Calculated properties

With MS-B86bl, we obtain for Sb2SeSnTe4 [P1, #1] (remark: doubtful: it includes the strain energy of another functional's geometry) an energy of mixing from Sb2SnSe5 and Sb2SnTe5 in the P1 structure of 5.383 meV/atom.